| Compound | Symmetry | System | experiment | Theory | Remark | Result |
|---|---|---|---|---|---|---|
| AlSnSe2 | I4/mcm, tetragonal | positive charge carriers (holes) | - | HSE06 with spin–orbit coupling | - | Seebeck coefficient at 900 K and a carrier concentration of 1e+18 cm⁻³ -5 uV/K; Seebeck coefficient at 900 K and a carrier concentration of 1e+19 cm⁻³ -5 uV/K; Seebeck coefficient at 900 K and a carrier concentration of 1e+20 cm⁻³ -5 uV/K; Seebeck coefficient at 900 K and a carrier concentration of 1e+21 cm⁻³ -8 uV/K |
| HfTh2O3I6 | Cm, monoclinic | - | - | HSE06+D3(BJ) | - | electron effective mass m* 0.53 m_e |
| Al5N2As3 | Imm2, orthorhombic | - | - | DFT (r2SCAN) | - | mass per unit volume 3.823 g/cm^3; mean NN distance 2.084 Å; a-axis length 3.625 Å; lattice parameter b 18.25 Å; c 5.089 Å; mean distance between the Al site and its first-shell neighbors 1.985 Å |
| hexagonal Ti3Al(0001) on top of tetragonal TlInSe2(110) | - | - | - | r²SCAN+rVV10 | this method failed a lab check: work of separation | separation work 1.66 J m⁻² |
| Y4Rh2Ag | R-3m, rhombohedral | - | - | DFT (r2SCAN) | - | DOS at the Fermi level 0.67 per eV per atom |
| Mn2Au8Zn | C2/m, monoclinic | - | - | DFT (r2SCAN) | - | DOS at the Fermi level 0.26 per eV per atom |
| CrNb2O6 | C2/c, monoclinic | at 600 K | - | r²SCAN+U | - | single-grain lattice thermal conductivity κl (a axis, 100 nm grain) 1.9 W/(m·K); phonon thermal conductivity in the b direction inside one 100 nm grain 2.2 W/(m·K); lattice thermal conductivity along the c axis within a single 100 nm grain 3.7 W/(m·K) |
| BaGa3Sn | I4mm, tetragonal | - | - | DFT (r2SCAN) | - | Vzz at the Ba nucleus 2.02 ×10²¹ V/m²; quadrupole asymmetry parameter for barium 0.00; size of the Ba NMR quadrupolar coupling CQ 11.5 MHz; highest zero-field quadrupole resonance frequency of the Ba nuclei 5.76 MHz; Vzz at the Sn nucleus -0.47 ×10²¹ V/m²; quadrupole asymmetry parameter for tin 0.00 |
| CoMn2O6 | Cmce | - | - | r²SCAN+U+rVV10 | - | size of the Mn NMR quadrupolar coupling CQ 18.2 MHz; highest zero-field quadrupole resonance frequency of the Mn nuclei 5.47 MHz |
| FeV | Pm-3m, cubic | -3% biaxial strain in the (001) plane | - | DFT (LDA) | doubtful | E_strained − E_unstrained 4.976 meV per atom; mean in-plane stress σ∥ (positive = tensile) 0.400 GPa |
| Ca3Pd4Ge4 | I-43m | - | - | DFT (r2SCAN) | - | DOS at the Fermi level 0.47 per eV per atom |
| RbAuI6 | P-1, triclinic | - | - | r²SCAN+rVV10 | - | ratio of bulk modulus to shear modulus 2.52; compressional wave velocity 1.76 km/s; shear-wave speed cs 0.90 km/s; average sound velocity 1.00 km/s; Debye temperature θD 87 K; minimum lattice thermal conductivity κ_min 0.17 W/(m·K) |
| YAG (Y3Al5O12) | Ia-3d | - | a = 12 Å (cubic) | optB86b-vdW | - | a-axis length 12.045 Å |
| Sr2BiInS5 | Cmc2_1, orthorhombic | - | - | r²SCAN+rVV10 | - | Bi 6s orbital occupancy per atom 2.0; centre of gravity of the occupied Bi 6s states with respect to the top of the valence band -9.75 eV; Bi 6p orbital occupancy per atom 2.2; In 5s orbital occupancy per atom 1.0; centre of gravity of the occupied In 5s states with respect to the top of the valence band -6.54 eV; In 5p orbital occupancy per atom 1.6 |
| MgIn3(111) slab | Pm-3m, cubic | top layer MgIn3, then MgIn3 | - | DFT (r2SCAN) | - | tensile surface stress τ averaged over in-plane directions 0.9 N/m |
| Na3TeH | Pm-3m, cubic | neutral copper at an interstitial site, 40-atom cell, from the pure elements | - | MACE-MPA-0 (machine-learned potential) | - | energy of formation 1.7 eV |